CsAuTe [Pmma, No. 51] by HSE06+SOC => intrinsic σ/τ at 900 K 0.00019 ×10¹⁸ per Ω m s
Ti2InC MAX phase by HSE06+SOC => intrinsic σ/τ at room temperature 320 ×10¹⁸ per Ω m s, intrinsic σ/τ at 600 K 330 ×10¹⁸ per Ω m s, intrinsic σ/τ at 900 K 330 ×10¹⁸ per Ω m s
InSbS4 [P2/m, No. 10] by r²SCAN+SOC (remark: The undoped crystal's own electrons and holes change the coefficient by 10 μV/K or more up to 10¹⁸ per cm³ at 600 K and up to 10¹⁹ at 900 K, and the second set's often at heavier doping and lower temperature too. Those values, of which some even have their sign reversed, hang on the gap, and on giving electrons and holes the same relaxation time. r2SCAN usually makes a gap too narrow. HSE06 gives these bands a gap of 1.13 eV) => lowest principal conductivity over scattering time at room temperature without doping 1.3e-05 ×10¹⁸ per Ω m s, lowest principal conductivity over scattering time at 600 K without doping 0.010 ×10¹⁸ per Ω m s, lowest principal conductivity over scattering time at 900 K without doping 0.13 ×10¹⁸ per Ω m s
Fe2P-type Pd2Ge by r²SCAN+SOC (remark: The undoped crystal's own electrons and holes change the coefficient by 10 μV/K or more up to 10²¹ per cm³ at 300 K, up to 10²¹ at 600 K and up to 10²¹ at 900 K, and the second set's often at heavier doping and lower temperature too. Those values hang on the overlap, and on giving electrons and holes the same relaxation time. HSE06 gives these bands no gap) => intrinsic a-axis conductivity per unit relaxation time (σa/τ) at room temperature 410 ×10¹⁸ per Ω m s, intrinsic a-axis conductivity per unit relaxation time (σa/τ) at T = 600 K 410 ×10¹⁸ per Ω m s, intrinsic a-axis conductivity per unit relaxation time (σa/τ) at T = 900 K 410 ×10¹⁸ per Ω m s, intrinsic c-axis conductivity per unit relaxation time (σc/τ) at room temperature 590 ×10¹⁸ per Ω m s, intrinsic c-axis conductivity per unit relaxation time (σc/τ) at T = 600 K 590 ×10¹⁸ per Ω m s, intrinsic c-axis conductivity per unit relaxation time (σc/τ) at T = 900 K 580 ×10¹⁸ per Ω m s